First-principles data

Crystal, Symmetry, Method, Result
MgCoNiSn, "F4̄3m, #216", DFT-r2SCAN, DOS at the Fermi level (SOC included) 0.27 per eV per atom
NiPt, Pm, DFT-r2SCAN, DOS at the Fermi level (SOC included) 0.82 per eV per atom; atomisation energy per atom including spin-orbit effects 4.94 eV/atom
HfPd₈Zn₂, "C2/m, #12", DFT-r2SCAN, DOS at the Fermi level (SOC included) 0.51 per eV per atom
Sr₂Pt₃CuSn₄, "P4̄m2, #115", DFT-r2SCAN, DOS at the Fermi level (SOC included) 0.42 per eV per atom
La₂ScHfAs₄, "P2/m, #10", DFT-r2SCAN, DOS at the Fermi level (SOC included) 0.24 per eV per atom
Au5GeSb4, I4/mmm, DFT-r2SCAN, DOS at the Fermi level (SOC included) 0.46 per eV per atom
Sr6IrPd, C2/m, r2SCAN+rVV10, DOS at the Fermi level (SOC included) 0.56 per eV per atom
Cu₂AuGaSe₄, "I4̄2m, #121", DFT-r2SCAN, DOS at the Fermi level (SOC included) 0.71 per eV per atom
Ba₃CuOs₂O₉, "C2/m, #12", DFT-r2SCAN, DOS at the Fermi level (SOC included) 0.42 per eV per atom
MgCuAu₃, "C2/c, #15", DFT-r2SCAN, DOS at the Fermi level (SOC included) 0.28 per eV per atom
Ba₂CuSn₃, "Fmmm, #69", DFT-r2SCAN, DOS at the Fermi level (SOC included) 0.20 per eV per atom
Heusler ErPd₂Sn, -, DFT-r2SCAN, DOS at the Fermi level (SOC included) 0.44 per eV per atom
BaMg2AuGe, I4mm, DFT-r2SCAN, DOS at the Fermi level (SOC included) 0.39 per eV per atom
HfTiNbPt, "P4mm, #99", DFT-r2SCAN, DOS at the Fermi level (SOC included) 0.79 per eV per atom; atomisation energy per atom including spin-orbit effects 6.10 eV/atom
Au₃SiP₇, "P2₁/m, #11", DFT-r2SCAN, DOS at the Fermi level (SOC included) 0.02 per eV per atom
CaTa₂F₁₁, "Ibam, #72", DFT-r2SCAN, DOS at the Fermi level (SOC included) 0.06 per eV per atom; atomisation energy per atom including spin-orbit effects 5.49 eV/atom
ScFeIr, "Imma, #74", DFT-r2SCAN, DOS at the Fermi level (SOC included) 0.59 per eV per atom; atomisation energy per atom including spin-orbit effects 5.68 eV/atom
Hf₂Ti₂N₃, "C2/m, #12", DFT-r2SCAN, DOS at the Fermi level (SOC included) 0.42 per eV per atom; atomisation energy per atom including spin-orbit effects 6.84 eV/atom
IrBrCl₃, "Cc, #9", r2SCAN+rVV10, DOS at the Fermi level (SOC included) 0.46 per eV per atom
LaIrP2, R-3m, DFT-r2SCAN, DOS at the Fermi level (SOC included) 0.008 per eV per atom; atomisation energy per atom including spin-orbit effects 5.46 eV/atom
TaNb2Fe8Al, P3m1, DFT-r2SCAN, DOS at the Fermi level (SOC included) 0.71 per eV per atom; atomisation energy per atom including spin-orbit effects 5.14 eV/atom
Ni7Pt5, C2/m, DFT-r2SCAN, DOS at the Fermi level (SOC included) 0.89 per eV per atom; atomisation energy per atom including spin-orbit effects 4.87 eV/atom
Mo2MnSnN, P4/mmm, DFT-r2SCAN, DOS at the Fermi level (SOC included) 0.57 per eV per atom
FrAmSe2, R-3m, r2SCAN+rVV10, DOS at the Fermi level (SOC included) 0.70 per eV per atom
Ba3Ga2SnGe, Imm2, DFT-r2SCAN, DOS at the Fermi level (SOC included) 0.32 per eV per atom
CoPt₉Sn₂, "P4/mmm, #123", DFT-r2SCAN, DOS at the Fermi level (SOC included) 0.56 per eV per atom
Sr₂Pd₄Sb₃, "Cmce, #64", DFT-r2SCAN, DOS at the Fermi level (SOC included) 0.34 per eV per atom
Mn₂NiIr, "I4̄m2, #119", DFT-r2SCAN, DOS at the Fermi level (SOC included) 0.55 per eV per atom; atomisation energy per atom including spin-orbit effects 4.65 eV/atom
Ti₆AlBi₂, "P6̄2m, #189", DFT-r2SCAN, DOS at the Fermi level (SOC included) 0.25 per eV per atom
InSnSe₃, "P1̄, #2", r2SCAN+rVV10, DOS at the Fermi level (SOC included) 0.24 per eV per atom
ScTi₃Sb₂, "I4mm, #107", DFT-r2SCAN, DOS at the Fermi level (SOC included) 0.58 per eV per atom
SrCaIrSi, "R3m, #160", r2SCAN+rVV10, DOS at the Fermi level (SOC included) 0.84 per eV per atom